Computed values

PbTa$_{2}$V$_{2}$O$_{11}$ (lead tantalum vanadium oxide) (R-3m, No. 166) was studied in r²SCAN (remark: has imaginary modes), where its most imaginary phonon frequency equals -60 1/cm, its maximum phonon frequency equals 1056 1/cm and its highest zone-center longitudinal optical phonon frequency equals 1055 1/cm.
intermetallic Rh$_{5}$Ga$_{2}$Al (Pbam, No. 55) was studied in r²SCAN, where its unscreened Drude plasma energy equals 2.81 eV, its smallest principal Drude plasma energy ħω_p equals 2.14 eV, its lowest bulk plasmon energy equals 19.58 eV, its −Re(ε)/Im(ε) at a wavelength of 633 nm equals 0.11, its fraction of incident sunlight absorbed by an opaque specimen equals 37 % and its daylight transmittance of a 10 nm film equals 17 %.
Within PET-OMAD-S (machine-learned potential), BiGaF$_{6}$ (bismuth gallium fluoride) (R-3, No. 148) (biaxial ε$_{∥}$ = -0.5%, (11-20) plane) (remark: without LO-TO splitting) is found to have a maximum zone-center phonon frequency (no LO-TO splitting) of 574 1/cm.
Within r²SCAN, a neutral Te vacancy in Pd5Ag2Te (I4mm) (32-atom cell) is found to have an average outward relaxation of the first-neighbor shell around the defect of -0.022 angstrom and a maximum atomic displacement in the host lattice of 0.129 angstrom.
Within GGA-PBEsol, the intermetallic TiCuAl$_{2}$(11-20) surface (R-3m, No. 166) (thickness t = 5.6 Å) is found to have a specific surface energy of 1.40 J m-2.
Cs2CdSnTe4 (I-42m) was studied in phonons at Γ and the response to a field (r²SCAN+rVV10), where its low-frequency dielectric constant used as input to AMSET equals 8.9 and its effective PO phonon energy ħω_PO equals 15 meV.
Y$_{3}$NS$_{2}$ (Immm, No. 71) was studied in r²SCAN, where its imaginary part of the interband dielectric function at 0.5 eV equals 16, its imaginary part of the interband dielectric function at 0.75 eV equals 5.2, its imaginary part of the interband dielectric function at 1 eV equals 3.8, its imaginary part of the interband dielectric function at 1.25 eV equals 8.0, its imaginary part of the interband dielectric function at 1.5 eV equals 4.1 and its imaginary part of the interband dielectric function at 2 eV equals 2.6.
K2TlYF6 (R3) was studied in r²SCAN, where its computed E$_{g}$^dir (with SOC) equals 5.20 eV.